First-principles data

compound	space group	method	result
Y3TeSe3	I4132	r2SCAN meta-GGA	net magnetic moment μ 0.00 Bohr magnetons per atom
C26H18N8O6	P-1, triclinic	r2SCAN + SOC	magnitude of the valence-band spin splitting 0.00 meV; α (VB spin splitting) 0.00 eV Å; conduction band spin-splitting energy 0.00 meV; conduction band spin splitting parameter α_c 0.00 eV Å